DFT results

LAK gives RuPtGa2 (Fm-3m) a volume of the conventional unit cell of 232.2 Å³, a number of formula units Z of 4 and a volume per atom of 14.51 Å³. PET-OMat-S (machine-learned potential) predicts that ordered Mg0.25Cd0.75S (P-43m) has a conventional cell volume (8 atoms) of 202.8 Å³ and a volume per atom of 25.35 Å³. MACE-MPA-0 (machine-learned potential) predicts that SiGe3 (P-6m2) has a conventional cell volume of 181.7 Å³ and a number of formula units Z of 2. GGA-PBEsol gives AuAlSe2 (P42/m) a cell volume V (Z = 2) of 217.9 Å³. DFT-LDA gives low quartz (SiO2) a unit cell volume (9 atoms) of 110.4 Å³ and a volume per atom of 12.27 Å³. rev-vdW-DF2 gives Mo2Se3Te (P-6m2) a conventional cell volume of 259.6 Å³ and a number of formula units Z of 2. GGA-PBEsol predicts that ScNi2Zn (P4/mmm) has a cell volume of 53.31 Å³ and a number of atoms in the cell of 4. DFT-LDA predicts that Pd3In (Pm-3m) has a cell volume (Z = 1) of 61.04 Å³.